We ran r2SCAN's bands fitted to HSE06's (with spin-orbit coupling) on NaSb3O4Cl2 in Amm2 and found that its HSE06 band gap of the underlying bands, including spin–orbit coupling is 2.79 eV.

When stannite-type CuZn2InS4 is calculated with r2SCAN's bands fitted to HSE06's (with spin-orbit coupling), the HSE06 band gap of the underlying bands, including spin–orbit coupling is 2.20 eV.

We ran r2SCAN's bands fitted to HSE06's (with spin-orbit coupling) on ordered GaSb0.5P0.5 in I-42d and found that its HSE06 band gap of the underlying bands, including spin–orbit coupling is 1.52 eV.

We ran r2SCAN's bands fitted to HSE06's (with spin-orbit coupling) on Na2ZnPtO4 in P2/m and found that its HSE06 band gap of the underlying bands, including spin–orbit coupling is 2.70 eV.

We ran r2SCAN's bands fitted to HSE06's (with spin-orbit coupling) on Ag2AlBS4 in I-4 and found that its HSE06 band gap of the underlying bands, including spin–orbit coupling is 3.20 eV.

When SrSn2O3 in P21/c (temperature: 600, bands: hse06, carriers: holes, doping: 19) is calculated with r2SCAN's bands fitted to HSE06's (with spin-orbit coupling), the HSE06 band gap of the underlying bands, including spin–orbit coupling is 2.46 eV.

When Cu2SiSe3 in Cc is calculated with r2SCAN's bands fitted to HSE06's (with spin-orbit coupling), the HSE06 band gap of the underlying bands, including spin–orbit coupling is 1.42 eV.

When CaYO(BO3) in Pnma is calculated with r2SCAN's bands fitted to HSE06's (with spin-orbit coupling), the HSE06 band gap of the underlying bands, including spin–orbit coupling is 6.06 eV.

We ran r2SCAN's bands fitted to HSE06's (with spin-orbit coupling) on Bi2SnTe4 in R-3m (temperature: 600, bands: hse06, carriers: holes, doping: 19) and found that its HSE06 band gap of the underlying bands, including spin–orbit coupling is 0.10 eV.

We ran r2SCAN's bands fitted to HSE06's (with spin-orbit coupling) on BiSb3Te6 in R3m (temperature: 600, bands: hse06, carriers: electrons, doping: 19) and found that its HSE06 band gap of the underlying bands, including spin–orbit coupling is 0.07 eV.

We ran r2SCAN's bands fitted to HSE06's (with spin-orbit coupling) on BeCdGe2P4 in I-4 and found that its HSE06 band gap of the underlying bands, including spin–orbit coupling is 1.69 eV.